* SrB$_2$O$_4$ (Pbcn, No. 60), 300 K: r²SCAN volumetric specific heat at constant volume 2.04 MJ/(m³ K)
* Be$_2$KB$_3$O$_7$ (C2/c, No. 15), 300 K: r²SCAN volumetric specific heat at constant volume 2.14 MJ/(m³ K)
* SnO(SO4) (C2/c), at 300 K: r²SCAN volumetric specific heat at constant volume 2.06 MJ/(m³ K)
* RaPbSi2O6 (Cmcm), at 300 K: r²SCAN volumetric specific heat at constant volume 1.82 MJ/(m³ K)
* Ba$_3$RhC$_3$N$_3$ (P6$_3$/m, No. 176), 300 K: r²SCAN volumetric specific heat at constant volume 1.48 MJ/(m³ K)
* alpha-CdSO4 (Pmn21), at 300 K: r²SCAN volumetric specific heat at constant volume 2.27 MJ/(m³ K)